Formula  Symmetry  Functional  Result
cubic molybdic oxide  -  r2SCAN  Bader volume averaged over Mo sites 8.4 Å3; Bader volume averaged over O sites 14.6 Å3
Mn₃Te₂Se₂  C2/m, #12  r2SCAN  Bader volume averaged over Mn sites 12.4 Å3; Bader volume averaged over Te sites 33.7 Å3; Bader volume averaged over Se sites 29.3 Å3
Ba₂SnS₃F₂  Pnma, #62  r2SCAN  Bader volume averaged over Ba sites 24.7 Å3; Bader volume averaged over Sn sites 18.1 Å3; Bader volume averaged over S sites 31.8 Å3; Bader volume averaged over F sites 14.8 Å3
CuAu-ordered Ga2AsP  P-4m2  r2SCAN  Bader volume averaged over Ga sites 15.7 Å3; Bader volume averaged over As sites 28.1 Å3; Bader volume averaged over P sites 26.4 Å3
K₃Yb(PO₄)₂  C2/m, #12  r2SCAN  Bader volume averaged over K sites 19.0 Å3; Bader volume averaged over Yb sites 12.3 Å3; Bader volume averaged over P sites 2.8 Å3; Bader volume averaged over O sites 16.5 Å3
VRh₂Zn  P4/mmm, #123  r2SCAN  Bader volume averaged over V sites 9.4 Å3; Bader volume averaged over Rh sites 16.9 Å3; Bader volume averaged over Zn sites 10.8 Å3
Ac₂AuO₂  I4/mmm, #139  r2SCAN  Bader volume averaged over Au sites 40.2 Å3; Bader volume averaged over Ac sites 24.1 Å3; Bader volume averaged over O sites 14.7 Å3
Mo₃Al₈  C2/m, #12  r2SCAN  Bader volume averaged over Mo sites 27.3 Å3; Bader volume averaged over Al sites 10.3 Å3
CuAl₂Cr₃Se₈  R3m, #160  r2SCAN  Bader volume averaged over Cu sites 15.4 Å3; Bader volume averaged over Al sites 6.1 Å3; Bader volume averaged over Cr sites 10.7 Å3; Bader volume averaged over Se sites 28.7 Å3
Ba₃Cu₂O₄F₂  I4/mmm, #139  r2SCAN+U  Bader volume averaged over Ba sites 22.9 Å3; Bader volume averaged over Cu sites 11.2 Å3; Bader volume averaged over O sites 12.3 Å3; Bader volume averaged over F sites 16.0 Å3
magnesium selenite  Pnma, #62  r2SCAN  Bader volume averaged over Mg sites 4.8 Å3; Bader volume averaged over Se sites 14.6 Å3; Bader volume averaged over O sites 16.1 Å3
ScPd₉Cu₂  P4/mmm, #123  r2SCAN  Bader volume averaged over Sc sites 9.7 Å3; Bader volume averaged over Pd sites 16.0 Å3; Bader volume averaged over Cu sites 11.3 Å3
RbNa₂InBr₆  R3, #146  r2SCAN+rVV10  Bader volume averaged over Rb sites 28.8 Å3; Bader volume averaged over Na sites 9.8 Å3; Bader volume averaged over In sites 15.4 Å3; Bader volume averaged over Br sites 41.8 Å3
ZrRuAu2  P4/mmm  r2SCAN  Bader volume averaged over Zr sites 12.5 Å3; Bader volume averaged over Ru sites 17.4 Å3; Bader volume averaged over Au sites 18.8 Å3
BaIrSnGe  P4/nmm, #129  r2SCAN  Bader volume averaged over Ba sites 28.8 Å3; Bader volume averaged over Ir sites 21.7 Å3; Bader volume averaged over Sn sites 35.8 Å3; Bader volume averaged over Ge sites 21.9 Å3
Na₂Co(AsO₄)(CO₃)  P2₁/m, #11  r2SCAN+U  Bader volume averaged over Na sites 8.4 Å3; Bader volume averaged over Co sites 7.7 Å3; Bader volume averaged over C sites 3.4 Å3; Bader volume averaged over As sites 7.7 Å3; Bader volume averaged over O sites 15.6 Å3
LaYCoCu  Amm2, #38  r2SCAN  Bader volume averaged over La sites 24.7 Å3; Bader volume averaged over Y sites 18.3 Å3; Bader volume averaged over Co sites 23.9 Å3; Bader volume averaged over Cu sites 23.4 Å3
Sr₂Ag₄InBi₃  P-4m2, #115  r2SCAN+rVV10  Bader volume averaged over Sr sites 21.5 Å3; Bader volume averaged over Ag sites 24.5 Å3; Bader volume averaged over In sites 26.7 Å3; Bader volume averaged over Bi sites 33.7 Å3
Cs₂TiTa₆O₁₈  P-3m1, #164  r2SCAN  Bader volume averaged over Cs sites 38.2 Å3; Bader volume averaged over Ti sites 6.8 Å3; Bader volume averaged over Ta sites 9.3 Å3; Bader volume averaged over O sites 14.7 Å3
Ag₄GeTe₄  Cmcm, #63  r2SCAN+rVV10  Bader volume averaged over Ag sites 22.7 Å3; Bader volume averaged over Ge sites 21.4 Å3; Bader volume averaged over Te sites 35.6 Å3
Eu₂BN₂Br  R-3m, #166  r2SCAN  Bader volume averaged over Eu sites 20.6 Å3; Bader volume averaged over B sites 4.1 Å3; Bader volume averaged over N sites 22.1 Å3; Bader volume averaged over Br sites 35.0 Å3
Mg₃Pt₅  Pbam, #55  r2SCAN  Bader volume averaged over Mg sites 5.1 Å3; Bader volume averaged over Pt sites 21.5 Å3
UReB3  P63/mmc  r2SCAN  Bader volume averaged over U sites 16.2 Å3; Bader volume averaged over Re sites 14.4 Å3; Bader volume averaged over B sites 8.7 Å3
Na3Li4Sn2  P-3m1  r2SCAN  Bader volume averaged over Na sites 11.2 Å3; Bader volume averaged over Li sites 4.5 Å3; Bader volume averaged over Sn sites 73.0 Å3